Simulation summary

GaBPSb (P3m1) / PBEsol / lowest ω<sub>opt</sub>(Γ) (< 0 if imaginary): 73.43 cm^-1
antifluorite beryllium carbide, at 20 GPa / PBEsol / lowest ω<sub>opt</sub>(Γ) (< 0 if imaginary): 757.1 cm^-1 / average κ<sub>L</sub> at room temperature: 175.6 W m⁻¹ K⁻¹ / κ<sub>l</sub>,avg (300 K, no isotope scattering): 178.7 W m⁻¹ K⁻¹; vs measured: Be2C (cubic, Fm-3m) at ambient pressure: thermal conductivity 21 W/(m K) (293 K)